aphthitalite (tripotassium sodium disulfate)
functional: r2SCAN+rVV10
unit cell volume: 197.1 Å³
number of atoms in the cell: 14

Ta3NbAs4Se4 (Pm)
functional: PBEsol
unit cell volume: 225.8 Å³
number of formula units Z: 1

hafnium germanate (HfGeO4) (Pmn2_1)
functional: PBE
unit cell volume: 134.7 Å³
number of atoms in the cell: 12
volume per atom: 11.22 Å³

Cs16Ag7In8GaCl48 (Fm-3m)
functional: HSEsol
unit cell volume (Z = 4): 9066 Å³
volume per atom: 28.33 Å³

AuBiTe2 (P3m1)
functional: PET-OMAD-S (machine-learned potential)
unit cell volume: 143.1 Å³
number of formula units Z: 1

BeAl2SiN4 (I-42m)
functional: r2SCAN
unit cell volume: 150.4 Å³
number of atoms in the cell: 16
volume per atom: 9.400 Å³

SrAuSb (Amm2)
functional: r2SCAN
unit cell volume (Z = 2): 172.0 Å³
volume per atom: 28.67 Å³

Cs2SiS3 (C2/m)
functional: r2SCAN
unit cell volume: 810.5 Å³
number of atoms in the cell: 24

LiAgGa2S4 (I-42m)
functional: AM05
unit cell volume: 326.2 Å³
number of formula units Z: 2

LaTlSeTe (R3m)
functional: r2SCAN
unit cell volume (hexagonal axes, 12 atoms): 423.6 Å³

YCu3I6 (P-31c)
functional: r2SCAN
unit cell volume (20 atoms): 832.4 Å³
volume per atom: 41.62 Å³

LuCuGe (P-6m2)
functional: r2SCAN
unit cell volume (3 atoms): 53.70 Å³
volume per atom: 17.90 Å³

Ca2PI (P3m1)
functional: PBEsol
unit cell volume: 127.2 Å³
number of atoms in the cell: 4

CaZn4Si3 (P4/mmm)
functional: PET-OMat-S (machine-learned potential)
unit cell volume (8 atoms): 144.3 Å³

TiNbAl4 (F-43m)
functional: OFR2
unit cell volume: 374.3 Å³
number of atoms in the cell: 24
volume per atom: 15.60 Å³

Mg2ZnO3 (C2/c)
functional: PBE
unit cell volume (24 atoms): 234.9 Å³

iodyl fluoride (IO2F) (Cc)
functional: HSE06+D3(BJ)
remark: doubtful: it relaxed to a cell whose proportions differ from the given one's by over 8%
unit cell volume: 249.9 Å³
number of formula units Z: 4

CsTlH2 (R-3m)
functional: PBEsol
unit cell volume (hexagonal axes, 12 atoms): 256.0 Å³

RbLiWO4 (P6_3)
functional: HSE06
unit cell volume: 262.5 Å³
number of formula units Z: 2
volume per atom: 18.75 Å³

t-hafnia
functional: revPBE
unit cell volume: 69.82 Å³
number of atoms in the cell: 6

AlZr3GeSiSe3 (Pm)
functional: r2SCAN
unit cell volume: 344.2 Å³
number of formula units Z: 2

Na3MgF6 (R-3)
functional: r2SCAN
unit cell volume (hexagonal axes, 60 atoms): 804.6 Å³

InAl31Si16Te16 (P2)
functional: HSEsol
unit cell volume: 1666 Å³
number of atoms in the cell: 64

nickel orthovanadate (Ni3V2O8) (Cmce)
functional: vdW-DF3-opt2
unit cell volume (Z = 4): 545.0 Å³